DFT results

F on Te's site in Ag2In2TeSe3 [C2] (in the growth that favours it most) was studied in r2SCAN+rVV10 with HSE06 band edges, where its formation energy with the Fermi level at midgap equals 1.18 eV. A Zr-on-Y substitution in spinel MgY2S4 (in the growth that favours it most) was studied in r2SCAN with HSE06 band edges (remark: further charges may be stable), where its formation energy with the Fermi level at midgap equals -0.61 eV. A Se-on-S substitution in PtS2 [R-3m, #166] (in the growth that favours it most) was studied in r2SCAN+rVV10 with HSE06 band edges, where its formation energy with the Fermi level at midgap equals 0.07 eV. A H interstitial in HfMgN2 [I41/amd, #141] (in the growth that favours it most) was studied in r2SCAN with HSE06 band edges, where its formation energy with the Fermi level at midgap equals 0.94 eV. A N-on-S substitution in HfS2 [R-3m, #166] (in the growth that favours it most) was studied in r2SCAN+rVV10 with HSE06 band edges, where its formation energy with the Fermi level at midgap equals 1.14 eV. A missing Ag atom in spinel In5AgS8 (in the growth that favours it most) was studied in r2SCAN with HSE06 band edges, where its formation energy with the Fermi level at midgap equals 0.94 eV. Nb on Ti's site in Rb2Cu2TiS4 [P42/mcm] (in the growth that favours it most) was studied in r2SCAN with HSE06 band edges (remark: further charges may be stable), where its formation energy with the Fermi level at midgap equals 0.60 eV. Within r2SCAN+rVV10 with HSE06 band edges, a missing H atom in C20H14O2 [P-1, #2] (site 2i at 0.46 0.85 0.29, in equilibrium with the phases into which the crystal would decompose) is found to have a formation energy with the Fermi level at midgap of 1.86 eV. Within r2SCAN with HSE06 band edges, an Er-on-Ag substitution in Ag2SiO3 [P212121, #19] (site 4a at 0.1 0.13 0.62, in equilibrium with the phases into which the crystal would decompose) (remark: further charges may be stable) is found to have a formation energy with the Fermi level at midgap of 2.31 eV. Antisite Ba on the Sc sublattice in ScAgBaS3 [Pnma, #62] (in the growth that favours it most) was studied in r2SCAN with HSE06 band edges (remark: further charges may be stable), where its formation energy with the Fermi level at midgap equals 1.42 eV. S vacancy in BaAgSF [P4/nmm] (in the growth that favours it most) was studied in r2SCAN with HSE06 band edges (remark: further charges may be stable), where its formation energy with the Fermi level at midgap equals 1.74 eV. A H interstitial in GaSr2BaO4F [I4/mcm, #140] (in the growth that favours it most) was studied in r2SCAN with HSE06 band edges, where its formation energy with the Fermi level at midgap equals 0.84 eV. A K-on-Ba substitution in BaAlBO3F2 [P-62c, #190] (in the growth that favours it most) was studied in r2SCAN with HSE06 band edges (remark: further charges may be stable), where its formation energy with the Fermi level at midgap equals -0.48 eV. Within r2SCAN+rVV10 with HSE06 band edges, a missing Te atom in GaZnAgTe3 [Cm, #8] (site 2a at 0.5 0 0.73, in the growth that favours it most) is found to have a formation energy with the Fermi level at midgap of 1.77 eV. Within r2SCAN+rVV10 with HSE06 band edges, the W self-interstitial in 2H-WS2 [P63/mmc, #194] (in the growth that favours it most) is found to have a formation energy with the Fermi level at midgap of 5.96 eV.